## Zn2GeTe4 (I-42m)
r2SCAN results
remark: without LO-TO splitting
maximum zone-center phonon frequency (no LO-TO splitting): 224 cm-1

## β-Ca2SiO4 (P21/c), (10-1) surface
r2SCAN results
surface IP: 6.10 eV

## Ba2GdUO6 (Fm-3m)
HSE06 results
calculated min. direct gap: 3.91 eV

## CuZn4 (Cm, monoclinic)
r2SCAN results
color coordinate L*: 84
a* value: 8
CIELAB b*: 0.00
chroma C*: 8

## Ga2IClBr4 (P1, triclinic)
PET-OMat-S+D3(BJ) (machine-learned potential) results
bulk modulus: 16 GPa

## Sc6PtTe2 (P-62m, hexagonal)
PBEsol results
elastic stiffness constant C33: 120.0 GPa
elastic stiffness constant C44: 56.61 GPa
Voigt-Reuss-Hill Poisson ratio ν_VRH: 0.332
polycrystalline longitudinal sound velocity: 4.492 km s⁻¹
polycrystalline transverse sound velocity: 2.252 km s⁻¹
θD^el: 270.6 K

## MgZrN2 (I41/amd), interstitial Zr
r²SCAN with HSE06 band edges results
remark: further charges may be stable
ε(0/+1) − Ev: 1.59 eV
donor ionization energy (0/+1): 0.00 eV

## cubic Dy2O3, interstitial C atom (C_i)
r²SCAN with HSE06 band edges results
N_unpaired (q = -2): 0.00

## CrPd15In4 (P4/mmm, tetragonal)
r2SCAN results
calculated bandgap: 0.00 eV

## CoRh2Pd (I-4m2)
rMS-RPBEl results
mean density of states in a window of roughly ±0.2 eV centred on EF: 1.541 states/eV per atom
⟨vF⟩: 2.462 10⁵ m/s
spin polarization near the Fermi level: -27.74 %
largest atomic spin magnetic moment: 2.165 Bohr magnetons

## CrN (Immm, orthorhombic), (211) face, top layer N, then Cr, from the bulk band edges
HSE06 results
surface IP: 5.44 eV

## Fe2O3 (Pna21)
r²SCAN+U results
maximum phonon frequency: 738 cm-1
phonon band centre: 362 cm-1
Debye temperature from the mean lattice vibrational frequency: 695 K
max. phononic bandgap width: 0 cm-1
E_ZPE: 67.4 meV per atom
cv at 298 K: 0.596 J/g·K
experimental value: Fe2O3 (hematite, R-3c): Debye temperature = 641 K (polycrystal, 298 K, from elastic constants)